Within DFT (r2SCAN), Fe4Pd7Pt (P-1) is found to have a partial DOS of Fe 3d states at E_F per eV and Fe atom of 0.90, a partial DOS of Pd 4d states at E_F per eV and Pd atom of 0.35 and a partial DOS of Pt 5d states at E_F per eV and Pt atom of 0.66.

Within DFT (r2SCAN), Ba2PdAu3Al4 (P-4m2) (remark: metallic, and in good metals electrons carry most of the heat) is found to have a Pugh's ductility index (B/G) of 3.37, a longitudinal sound velocity of 3.49 km/s, a transverse acoustic velocity of 1.61 km/s, a mean sound velocity v_m of 1.81 km/s, a T_Debye of 192 K and a κ_ph,min of 0.47 W m⁻¹ K⁻¹.